Task: estimate the DFT-r2SCAN result for K3BI6 [C2/m, no. 12].
Answer: total spin moment per formula unit 0.00 μB

Q: What does r2SCAN+rVV10 give for La2IrGa [P21/m]?
A: The total spin moment per formula unit is 0.00 μB.